CuIr₉V₂ (P4/mmm) by r2SCAN → cell volume V (Z = 1) 165.5 Å³, volume per atom 13.79 Å³
Ga4AsBi3 (I-42m) by HSE06 → cell volume V 471.9 Å³, number of atoms in the cell 16
BC₂Ta₆Zr₃ (C2/m) by HSE06 → unit cell volume (Z = 2) 395.3 Å³
WTi (Fd-3m) by LDA → unit cell volume (16 atoms) 244.2 Å³
MgN₂V (P6₃/mmc) by PBEsol → volume of the conventional unit cell (8 atoms) 71.78 Å³
Cs₂I₆Pt (Fm-3m) by r2SCAN → cell volume V (36 atoms) 1548 Å³
Pt₅Ta (Cmmm) by r2SCAN → volume of the conventional unit cell 186.6 Å³, number of formula units Z 2, volume per atom 15.55 Å³
Cu2MnPtS4 (Fmm2) by PBEsol → unit-cell volume 554.3 Å³, number of formula units Z 4
CdO₅Zn₄ (I-4m2) by MACE-MPA-0 (machine-learned potential) → unit-cell volume 264.7 Å³, number of atoms in the cell 20
O₅V₂ (C2/m) by r²SCAN+rVV10 → cell volume V 348.9 Å³, number of atoms in the cell 28
InLaMg₂Si (I4mm) by r2SCAN → unit cell volume 239.2 Å³, number of formula units Z 2, volume per atom 23.92 Å³
Nb₃O₆Y (Immm) by r2SCAN → unit cell volume (40 atoms) 492.0 Å³
GeHfO₄ (P-42₁m) by SevenNet-0 (machine-learned potential) → unit cell volume (12 atoms) 134.8 Å³
CoPoTi (F-43m) by r2SCAN → unit-cell volume (Z = 4) 224.8 Å³
CrLaRuSi₂ (I-4m2) by r2SCAN → unit cell volume 180.1 Å³, number of atoms in the cell 10
B2 AgMg (Pm-3m) by PBE → conventional cell volume (2 atoms) 37.05 Å³